DFT results

## K2Cu5Te5 [Cmcm]
r2SCAN+rVV10 results
conventional cell volume (Z = 4): 1204 Å³

## Cr1 O5 V1 [C2]
r2SCAN+U results
conventional cell volume (Z = 2): 177.8 Å³
volume per atom: 12.70 Å³

## SrAuAg [Pnma]
DFT-r2SCAN results
conventional cell volume (Z = 4): 298.9 Å³
volume per atom: 24.91 Å³

## Al2 Ga1 In1 O6 [Cm]
MACE-MPA-0 (machine-learned potential) results
conventional cell volume: 223.4 Å³
number of atoms in the cell: 20

## alpha-quartz GeO2 [P3221]
rigid-ion Morse (force field) results
conventional cell volume: 149.6 Å³
number of atoms in the cell: 9
volume per atom: 16.62 Å³

## Mg1 S1 [P63mc]
PET-MAD-S 1.6 (machine-learned potential) results
conventional cell volume: 181.7 Å³
number of atoms in the cell: 8

## O4 Si1 Sn1 [Pmma]
OFR2 results
conventional cell volume: 266.3 Å³
number of formula units Z: 2

## As1 O1 Se1 [I4/mmm]
DFT-HSE06 results
conventional cell volume: 194.9 Å³
number of atoms in the cell: 12

## Sc4PdAg3 [P4/mmm]
DFT-r2SCAN results
conventional cell volume (Z = 1): 155.1 Å³

## ZnPbP2 [I-42d]
DFT (LDA) results
conventional cell volume (16 atoms): 360.9 Å³

## Fe5 Li3 O9 [P21]
DFT-r2SCAN results
conventional cell volume (Z = 2): 401.5 Å³

## Al3 Au1 Co1 Hf3 Pd1 [P-6]
BEEF-vdW results
conventional cell volume (9 atoms): 155.7 Å³

## Ca2Ge2ICl5 [P3m1]
DFT-r2SCAN results
conventional cell volume (10 atoms): 305.2 Å³
volume per atom: 30.52 Å³

## Ti2 Zn1 Zr2 [Cmmm]
PET-OMat-S (machine-learned potential) results
conventional cell volume (20 atoms): 383.1 Å³

## Ni2 W1 [P6/mmm]
DFT-r2SCAN results
conventional cell volume (Z = 1): 36.31 Å³

## cubic SrTiO3 [Pm-3m]
SevenNet-0 (machine-learned potential) results
conventional cell volume (Z = 1): 61.35 Å³